formula & symmetry & system & method & theoretical VBM–CBM gap [eV] \\
\hline
Li2VMo3N6 & P6322, #182 & - & r2SCAN & 0.00 \\
NiAgSn2 & P21/m, #11 & -4.5% strain along the [010] axis, no transverse cell relaxation & HSE06 & 0.00 \\